## VMoF$_{6}$ in R$\bar{3}$
r2SCAN+U results
total spin moment: 5.00 μB/formula unit

## sulvanite Cu$_{3}$NbSe$_{4}$ in P$\bar{4}$3m
r2SCAN+rVV10 results
total spin moment: 0.00 μB/formula unit

## SrCuSb$_{2}$O$_{5}$ in P$\bar{3}$1m
r2SCAN results
total spin moment: 0.00 μB/formula unit

## BAsO$_{3}$ in Cc
r2SCAN results
total spin moment: 0.00 μB/formula unit

## SmTaON$_{2}$ in P2$_{1}$2$_{1}$2$_{1}$
r2SCAN results
remark: 4f moments left out
total spin moment: 0.00 μB/formula unit

## MgInGaTe$_{4}$ in I$\bar{4}$
HSE06+D3 results
total spin moment: 0.00 μB/formula unit

## Mg$_{11}$Mn$_{2}$O$_{13}$ in Immm
HSE06 results
total spin moment: 0.00 μB/formula unit

## L12 Pt$_{3}$Al
r2SCAN results
total spin moment: 0.00 μB/formula unit

## La$_{3}$Co$_{2}$Si$_{2}$N$_{3}$ in I4/mmm
r2SCAN results
total spin moment: 0.00 μB/formula unit

## RuGaO4 in P21/c
r2SCAN results
remark: other calculations of this phase find no net moment
total spin moment: 2.68 μB/formula unit

## Li$_{5}$Mn$_{3}$O$_{8}$ in C2/m
r2SCAN+U+rVV10 results
remark: the magnetic order is undecided
total spin moment: 10.00 μB/formula unit

## FeSN in Pmn2$_{1}$
rVV10 results
remark: another spin order may be lower
total spin moment: 0.78 μB/formula unit

## Ag$_{5}$SbTe$_{4}$ in Cmc2$_{1}$
PBE results
total spin moment: 0.00 μB/formula unit

## K$_{3}$Fe$_{2}$Co$_{10}$As$_{36}$ in P1
r2SCAN results
remark: the magnetic order is undecided
total spin moment: 0.76 μB/formula unit

## Gd$_{2}$MnFeC$_{4}$ in Amm2
r2SCAN results
total spin moment: 9.74 μB/formula unit

## Zn$_{4}$N$_{2}$ICl in Pc
PBE results
total spin moment: 0.00 μB/formula unit

## V$_{4}$CoGaC$_{2}$ in P$\bar{6}$m2
r2SCAN results
total spin moment: 0.00 μB/formula unit

## SrCu$_{2}$Sn$_{2}$Bi$_{4}$ in P3m1
r2SCAN results
total spin moment: 0.00 μB/formula unit

## h-LuMnO$_{3}$ in P6$_{3}$cm
SCAN results
remark: in its own antiferromagnetic order
total spin moment: 0.00 μB/formula unit

## Be$_{16}$Si$_{15}$CAs$_{16}$P$_{16}$ in P1
r2SCANh results
total spin moment: 0.00 μB/formula unit

## ErMnCo4 in F-43m
HSE06 results
remark: another spin order may be lower
total spin moment: 13.51 μB/formula unit

## ScFe$_{3}$Co$_{8}$Ga$_{4}$ in R$\bar{3}$m
r2SCAN results
total spin moment: 15.80 μB/formula unit

## AuTaO$_{4}$ in C2/c
r2SCAN results
total spin moment: 0.00 μB/formula unit

## CuZnTlP$_{4}$ in F222
r2SCAN+rVV10 results
total spin moment: 0.00 μB/formula unit

## LaFeO$_{4}$ in I4$_{1}$/amd
r2SCAN+U results
remark: the magnetic order is undecided
total spin moment: 3.0 μB/formula unit

## Fe$_{3}$Sn$_{4}$ in C2/m
r2SCAN results
total spin moment: 0.00 μB/formula unit

## BiGeSe$_{3}$ in R3m
r2SCAN+rVV10 results
total spin moment: 0.00 μB/formula unit

## MoFeB2 in I41md
PBEsol results
remark: another spin order may be lower
total spin moment: 1.76 μB/formula unit

## KNbSi$_{3}$O$_{9}$ in P$\bar{6}$c2
r2SCAN results
total spin moment: 0.00 μB/formula unit

## W$_{3}$Te$_{2}$S$_{12}$ in P1
r2SCAN+D4 results
total spin moment: 0.00 μB/formula unit

## Co$_{2}$Pt$_{2}$SiGe in P3m1
PBEsol results
remark: another spin order may be lower
total spin moment: 1.06 μB/formula unit

## HfAs2S2 in P-3m1
r2SCAN+rVV10 results
total spin moment: 0.00 μB/formula unit